## PdTe (R-3m), neutral Te vacancy, 28-atom cell
rVV10 results
electronic DOS in a window of about ±0.4 eV centered on the Fermi energy: 0.586 states/eV per atom

## orthorhombic SnAlTa (Imma, #74)
PBEsol results
electronic DOS in a window of about ±0.4 eV centered on the Fermi energy: 0.444 states/eV per atom
isotropic shear modulus μ (Hill approximation): 48.88 GPa
modulus of elasticity (Hill average): 126.4 GPa
highest zone-center phonon frequency of the computed cell: 320.0 cm⁻¹
ν_H: 0.293
longitudinal wave velocity of the polycrystalline aggregate: 4.534 km s⁻¹

## tetragonal Ru₄Zr₅Hf (P4/mmm, #123), ruthenium-site platinum (Pt_Ru) (site 1 of 2), x_Pt = 12.5%
HSE06 results
electronic DOS in a window of about ±0.4 eV centered on the Fermi energy: 0.458 states/eV per atom

## tetragonal Ga₂Cd₃MgCa₆ (I4mm, #107)
optB86b-vdW results
electronic DOS in a window of about ±0.4 eV centered on the Fermi energy: 0.611 states/eV per atom